Crystal  Space group  Functional  Bandwidth of hyperbolic dispersion [eV]  avg. Im ε_inter for λ from 800 to 2500 nm
La2Au3Ga2  Cmcm  r2SCAN meta-GGA  0.00  40
LaY4Au5  P4/mmm, No. 123  r2SCAN meta-GGA  0.00  32
BaMgPt2Ga  I-4m2, No. 119  r2SCAN meta-GGA  0.00  32
SrRuSn3  I4mm, No. 107  r2SCAN meta-GGA  0.00  33
Zr4ZnC2Sb  P-6m2  r2SCAN meta-GGA  0.00  40
Sr4Pd3Zn  Pmm2, No. 25  r2SCAN meta-GGA  0.00  23
Sc4TaRh5  P4/mmm  r2SCAN meta-GGA  0.00  39
LiPtBi2  P-3m1, No. 164  r2SCAN meta-GGA  0.00  31
La2Au6Sn  P-3m1, No. 164  r2SCAN meta-GGA  0.00  50
Zr4IrPd  P4/mcc, No. 124  r2SCAN meta-GGA  0.00  58
La3Mg7Cu4  C2/m, No. 12  r2SCAN meta-GGA  0.00  49
Ag2Zn3  Immm, No. 71  r2SCAN meta-GGA  0.00  35
WRu3  P-6m2, No. 187  r2SCAN meta-GGA  0.00  54
Y4Ni4Al  C2/m  r2SCAN meta-GGA  0.00  42
CaRh3SnSi  P-6m2, No. 187  r2SCAN meta-GGA  0.00  30
CaIrGe2  Cmcm  r2SCAN meta-GGA  0.00  27
AgZn6Al  P4/mmm, No. 123  r2SCAN meta-GGA  0.00  80
ScNiRhSi2  I-4m2  r2SCAN meta-GGA  0.00  38
Cu2ZnMnS4  I-42m, No. 121  r2SCAN meta-GGA  0.00  11
Ca2RuCu3Ga4  P-4m2, No. 115  r2SCAN meta-GGA  0.00  42
CuGa2Al  P21/m, No. 11  r2SCAN meta-GGA  0.00  35
AcAu2In2  I4/mmm, No. 139  r2SCAN meta-GGA  0.00  28
Th2AlSi2  Immm  r2SCAN meta-GGA  0.00  36
Y3Mg2Au3Sn  Amm2, No. 38  r2SCAN meta-GGA  0.00  32
Fe3Co  Imma, No. 74  r2SCAN meta-GGA  0.00  26
Mg2ZnGa9  P4/mmm, No. 123  r2SCAN meta-GGA  0.00  114
HfCu2Zn3  P63/mmc  r2SCAN meta-GGA  0.00  42
Ca3Pt3Al8  C2/m, No. 12  r2SCAN meta-GGA  0.00  40
Mg5IrAu  P4/mmm, No. 123  r2SCAN meta-GGA  0.00  32
Y2Cu3Zn4Al  P-4m2, No. 115  r2SCAN meta-GGA  0.00  37
Ti6NbRh5  Immm, No. 71  r2SCAN meta-GGA  0.00  48
Sr5Pd3  I4/mcm, No. 140  r2SCAN meta-GGA  0.00  26